r²SCAN shifted to the HSE06 gap + spin-orbit coupling run on BiInO₃ (space group Pna2₁, #33) finished: n(0) = 2.31, optical permittivity ε_opt = 5.34, n at 589 nm = 2.42, birefringence in the long-wavelength limit = 0.081, birefringence at 589 nm = 0.097, Abbe no. = 16
r²SCAN+rVV10 run on AgAl₂Te₄ (space group P-42m, #111) finished: calculated band gap = 0.00 eV
r²SCAN run on rocksalt KF, at 300 K finished: phonon thermal conductivity (κph) = 6.3 W/m-K, κL (isotopically pure) = 6.3 W/m-K, lattice thermal conductivity κL for 100 nm grains = 5.0 W/m-K, thermal diffusivity α (lattice only) = 3.0 mm²/s, CV = 2.08 MJ/(m³ K), Cv-weighted anharmonic phonon linewidth as % of frequency = 4.5; vs experiment: thermal conductivity 7.11 W/(m K) (at 0 or 20 C)
HSE06 run on antipolar orthorhombic HfO₂, nitrogen on the oxygen site, site 8c at 0.13 0.71 0.37 finished: emission linewidth at room temperature for electron capture by the 0 charge state = 0.71 eV
Boltzmann equation in r²SCAN run on RuBeSi (space group I4mm, #107), temperature: 300, grain: 20 finished: r2SCAN BTE mode-averaged phonon linewidth normalized by frequency at room temperature = 0.70 %, wave-like tunneling fraction of the lattice thermal conductivity at room temperature from the Boltzmann transport equation with r2SCAN = 0.00 %
HSE06 run on TaO(AsO₄) (space group Pnma, #62) finished: calculated smallest direct gap = 4.74 eV
r²SCAN run on CaCu₂Zn₁₀ (space group Fmmm, #69) finished: Cu quadrupolar coupling constant CQ (absolute value) = 10.3 MHz, max. NQR freq. (Cu) = 5.17 MHz
r²SCAN run on Ca₂LaNbO₆ (space group Pc, #7) finished: first-order pressure coefficient of the electronic gap = 7.3 meV/GPa, calculated slope of Eg versus the natural logarithm of volume = -1.01 eV, calculated V(∂Eg^dir/∂V) = -0.80 eV, bulk modulus −V(∂P/∂V) = 138 GPa
r²SCAN run on Zn4B6O13 (space group I-43m) finished: αe = 1.98, polaronic binding energy of a conduction electron = 175 meV, electron polaron effective mass = 0.94 m_e, αh = 5.28, hole polaron binding energy = 492 meV, average LO phonon energy = 86 meV
r²SCAN run on Na2[B(OH)4]Cl (space group P4/nmm), at 300 K finished: phonon thermal conductivity (κph) = 2.9 W/m-K, κL (isotopically pure) = 3.0 W/m-K, lattice thermal conductivity κL for 100 nm grains = 2.6 W/m-K, thermal diffusivity α (lattice only) = 1.3 mm²/s, CV = 2.32 MJ/(m³ K)
r²SCAN+rVV10 run on Ba₂SiAsP (space group Pmmn, #59) finished: average Bader volume per Ba atom = 28.7 Å³, average Bader volume per Si atom = 19.7 Å³, average Bader volume per As atom = 39.8 Å³, average Bader volume per P atom = 31.2 Å³
r²SCAN+U run on CsZnMoF6 (space group Imma) finished: electric field gradient (EFG) Vzz at cesium nuclei = 0.118 ×10²¹ V/m², Cs quadrupolar asymmetry parameter ηQ = 0.86, Cs quadrupolar coupling constant CQ (absolute value) = 0.0098 MHz, max. NQR freq. (Cs) = 0.0019 MHz, electric field gradient (EFG) Vzz at zinc nuclei = -4.01 ×10²¹ V/m², Zn quadrupolar asymmetry parameter ηQ = 0.10
r²SCAN, with independent particles run on Cu₃Ag₂ (space group P4/nmm, #129) finished: imaginary refractive index k of the film at 248 nm = 1.67, film n at 248 nm = 1.40
PBEsol run on AlSb, at 3 GPa finished: mean κ_lat (T = 300 K) = 38.47 W/m-K, direction-averaged lattice contribution to the thermal conductivity at room temperature with every element isotopically pure = 39.52 W/m-K; vs experiment: AlSb (F-43m) at ambient pressure: thermal conductivity 0.6 W/(cm K) (298 K, lattice part)
HSE06 run on InP, oxygen on the phosphorus site neighboring sulfur on the phosphorus site (remark: shallow levels aren't counted) finished: maximum stable charge = 2 e
r²SCAN run on Ce₃AlTiS₇ (space group P6₃, #173), (10-11) surface plane, terminated by half a layer of S over half a layer of S and Ti, from the bulk band edges finished: surface electron affinity (EA) = 4.43 eV